Calculated properties

CsC2N3 in C2 by r2SCAN+rVV10 → magnetization M 0.0 μB/atom